According to PBEsol, NaTlO2 (R-3m) has an elastic constant C33 of 115.9 GPa, an elastic constant C44 of 35.01 GPa, a Poisson's ratio (Hill average) of 0.286, a longitudinal speed of sound in a polycrystal of 4.195 km/s, a transverse speed of sound in a polycrystal of 2.295 km/s and an elastic Debye temperature of 320.0 K.

According to PBEsol, aluminum (Fm-3m) (at 10 GPa) has a lattice constant a of 3.885 Å, a density of 3.056 g/cm³, a mean distance to the nearest neighbour of 2.747 Å, a shortest distance from Al to its first shell of neighbours of 2.747 Å, a longest distance from Al to its first shell of neighbours of 2.747 Å and a change in volume of -9.267 %. Experimentally, Al (cubic, Fm-3m) at ambient pressure has a density of 2.702 g/cm³. Experimentally, Al (fcc, Fm-3m) at ambient pressure has a = 4.05 Å (298 K, X-ray diffraction).

According to r2SCAN, LiNbPd2 (Fm-3m) has a density of 8.54 g/cm³, an energy above competing phases of 151 meV/atom, a cohesive energy of 4.28 eV/atom and a states at Fermi level of 0.86 per eV per atom.

According to r2SCAN, Li5BaHg2 (R-3m) (wavelength: 555, thickness: 10) has a least plasma energy over polarisations of 3.27 eV, a ratio of the second-greatest to the greatest of the three principal plasma energies of 1, a reflectance at 555 nm of 81 %, a plasmonic quality −ε1/ε2 at 555 nm of 2.45, a lightness L* of 91 and a redness a* of -5.

According to r²SCAN+U, Cs2FeO3 (C2/c) has a density of 5.27 g/cm³.

At the r2SCAN level, Nb5Sn3Ge (P63/mcm) shows a density of 8.81 g/cm³, an energy above competing phases of 46 meV/atom, a cohesive energy of 5.34 eV/atom and a states at Fermi level of 0.61 per eV per atom.

At the r²SCAN, of the electrons alone level, CaV2O6 (C2/m) shows a refractive index of 1.934 and a birefringence of 0.247.

According to PBE+D3(BJ), SnReS4 (P-6m2) has a lattice constant a of 3.412 Å and a lattice constant c of 11.65 Å.